Computed values

Mg4PdSn (I422)
functional: GGA-PBEsol
lowest optical phonon at the zone centre (negative if imaginary): 77.90 cm⁻¹

LaSb₂O₄I (P4/mmm, no. 123)
functional: MACE-MPA-0 (machine-learned potential)
lowest optical phonon at the zone centre (negative if imaginary): 10.12 cm⁻¹

Fe₂CoSn₃ intermetallic (Cmmm, no. 65)
functional: HSE
lowest optical phonon at the zone centre (negative if imaginary): 66.14 cm⁻¹

europium magnesium copper phosphide Eu₃Mg₂Cu₂P₄ (P3̄m1, no. 164)
functional: HSE
lowest optical phonon at the zone centre (negative if imaginary): 54.88 cm⁻¹

cobalt platinum boride CoPtB₂ (Amm2, no. 38)
functional: HSE
lowest optical phonon at the zone centre (negative if imaginary): 177.0 cm⁻¹

scandium indium aluminum nitride ScInAl₂N₄ (P2/m, no. 10), P = 4 GPa
functional: GGA-PBEsol
lowest optical phonon at the zone centre (negative if imaginary): 159.0 cm⁻¹
mean lattice thermal conductivity at 300 K: 16.77 W/(m K)
mean lattice thermal conductivity at 300 K with a single isotope of each element: 16.78 W/(m K)

GaB₃P₃Sb (Cm, no. 8)
functional: r²SCAN
lowest optical phonon at the zone centre (negative if imaginary): 99.66 cm⁻¹

HfTiGe2 (R-3m)
functional: PET-MAD-S 1.6 (machine-learned potential)
lowest optical phonon at the zone centre (negative if imaginary): 154.6 cm⁻¹